SrMgInGe2 [#119] was studied in DFT-r2SCAN (remark: metallic, and in good metals electrons carry most of the heat), where its Pugh's ductility index (B/G) equals 2.45, its v_l equals 3.92 km s⁻¹, its v_t equals 2.02 km s⁻¹, its mean acoustic wave velocity equals 2.26 km s⁻¹, its Debye temperature θ_D equals 232 K and its minimum lattice thermal conductivity equals 0.53 W/m-K.